Simulation summary

| crystal | space group | functional | energy above hull [meV/atom] | cohesive energy [eV/atom] | density [g/cm³] |
|---|---|---|---|---|---|
| ZnGaAsS | R3m | r2SCAN | 40 | 3.21 | 4.72 |